Computed values

DFT-r2SCAN predicts that Pd12PtCu3 (P4/mmm) has a magnitude of the Pt spin magnetic moment with spin-orbit coupling of 0.20 Bohr magnetons and a net μ$_{spin}$ (SOC) of 1.27 μB per formula unit.
r2SCAN+rVV10 gives La6RhSe5 (C2/m) a wavelength of the reflectance dip of 570 nm and a dip reflectance of 17 %.
DFT-r2SCAN gives Sc2GeO5 (C2/c) (at 600 K) a median MFP of heat-carrying phonons of 35 nm, a median velocity of the phonons responsible for heat conduction of 3.7 km/s and a κ-weighted median phonon relaxation time of 7.9 ps.
DFT-r2SCAN predicts that Sr$_2$YbNbO$_6$ (P2$_1$/c, No. 14) has an E(VB) − E(VB−1) in the spin channel of the valence-band maximum of 0.00 eV.
DFT-r2SCAN gives SrAg$_2$O$_2$ (I4$_1$/amd, No. 141) a calculated energy gap of 1.79 eV.
r2SCAN+rVV10 predicts that Rb$_5$I$_4$Cl (Immm, No. 71) has an enthalpy of formation of -1.81 eV/atom.
rev-vdW-DF2 gives ZrSe5 (Cmcm) a Wulff shape elongation of 1.44, a particle flatness (Wulff model) of 3.18, a fractional area of the dominant set of symmetry-equivalent faces on the Wulff polyhedron of 55 %, a weighted surface energy of the Wulff shape of 0.29 J/m2, an energy of formation of a 5 nm nanocrystal of -0.626 eV/atom and a Wulff crystal sphericity of 0.70.
DFT-HSE06 predicts that a (010) slab of dimolybdenum carbide (Pnnm, No. 58) (5.2 Å thick layer) has a calculated energy gap of 0.00 eV. In experiments on bulk MoC0.5 (alloy, β, hexagonal, P63/mmc), the band gap is 0 eV (a metal, no gap).
DFT-r2SCAN predicts that Ni$_3$AuSb$_8$ (R-3, No. 148) has a calculated energy gap including spin-orbit interaction of 0.00 eV.
DFT-r2SCAN predicts that CdHBr (P1, No. 1) has a V/N of 27.9 Å^3/atom.
r2SCAN+rVV10 predicts that Co$_5$PtTe$_{12}$ (C2/m, No. 12) has a calculated energy gap including spin-orbit interaction of 0.00 eV.
r2SCAN+U and HSE06 gives lanthanum chromate(V) (I4$_1$/amd, No. 141) a static dielectric constant κ of 12.2.